DFT results

Formula; Space group; Functional; Result
VWN3; Pca21; r2SCAN; "cell volume (40 atoms) 384.8 Å³; volume per atom 9.620 Å³"
ordered In0.5Ga0.25Al0.25Sb; P-4m2; MACE-MPA-0 (machine-learned potential); "cell volume 262.6 Å³; number of atoms in the cell 8"
Pd2ZrIn; Fm-3m; r2SCAN; "cell volume (16 atoms) 285.0 Å³; volume per atom 17.81 Å³"
KCrO2; P63/mmc; r2SCAN; cell volume (Z = 2) 95.36 Å³
ordered Ba0.5Sr0.5ZrO3; P4/mmm; r2SCAN; cell volume (10 atoms) 145.9 Å³
Zr6CuGaGe; P-6; vdW-DF2; "cell volume (9 atoms) 192.6 Å³; volume per atom 21.40 Å³"
BSe; R-3m; rev-vdW-DF2; "cell volume (hexagonal axes) 195.2 Å³; number of atoms in the cell 12; volume per atom 16.27 Å³"
Zn2CdS3; Cmc21; Stillinger-Weber (force field); "cell volume 512.4 Å³; number of formula units Z 4"
β-MgMoO4; C2/m; r2SCAN; "cell volume (Z = 8) 642.2 Å³; volume per atom 13.38 Å³"
orthorhombic PdSi; -; PBE; "cell volume (8 atoms) 120.4 Å³; volume per atom 15.05 Å³"
Ni2CuIn4; I4/mmm; HSE06; "cell volume (Z = 2) 245.0 Å³; volume per atom 17.50 Å³"
Fe2Pt; P-3m1; r2SCAN; "cell volume 80.58 Å³; number of atoms in the cell 6; volume per atom 13.43 Å³"
ordered Al0.875In0.125As; P-3m1; MS-PBEl; cell volume (16 atoms) 303.0 Å³
ZrMoO4; Cmmm; r2SCAN; cell volume (12 atoms) 146.0 Å³
orthorhombic LaGaO3; -; r²SCAN, at 300 K with vibrations; cell volume (Z = 4) 239.0 Å³
cristobalite SiO2; P41212; r2SCAN; cell volume (Z = 4) 172.0 Å³
Pb3CdTe4; Pmmm; r2SCAN; "cell volume 265.6 Å³; number of atoms in the cell 8"
InGa2S4; Pm; BEEF-vdW; "cell volume 309.9 Å³; number of atoms in the cell 14"
Ge5SSe4; C2/m; PBEsol; "cell volume 419.9 Å³; number of formula units Z 2; volume per atom 21.00 Å³"
SrY4In5; P4/mmm; MACE-MPA-0 (machine-learned potential); "cell volume (Z = 1) 281.0 Å³; volume per atom 28.10 Å³"
HfSnGeSiS8; P2; PBEsol; "cell volume 468.2 Å³; number of atoms in the cell 24"
Sr8RuIr3; Pm-3m; PET-OMat-S (machine-learned potential); "cell volume 385.0 Å³; number of atoms in the cell 12"
ordered In0.5Ga0.5N; Pna21; r2SCAN; "cell volume 213.0 Å³; number of atoms in the cell 16"
CdCr4O9; P4/n; PBE+U; cell volume (Z = 2) 348.9 Å³
Sn3Si2; R3m; PET-OMAD-S (machine-learned potential); "cell volume (hexagonal axes) 850.4 Å³; number of atoms in the cell 30; volume per atom 28.35 Å³"
SnO; Cmce; r²SCAN+rVV10; cell volume (Z = 8) 282.0 Å³
Ca2MnCrN4; Pmmn; r2SCAN; "cell volume 212.3 Å³; number of formula units Z 2"
CrWPt10; I4/mmm; r2SCAN; "cell volume 362.2 Å³; number of atoms in the cell 24; volume per atom 15.09 Å³"
Sn6SiC; P3m1; HSE06; cell volume (Z = 1) 224.6 Å³
C23H16S; P-1; r²SCAN+rVV10; "cell volume (Z = 2) 775.2 Å³; volume per atom 9.690 Å³"
V4WC4; I4/m; PBEsol; "cell volume 176.2 Å³; number of atoms in the cell 18"
Ca2Mg2AsS2Cl; Imm2; WC; "cell volume 345.2 Å³; number of atoms in the cell 16"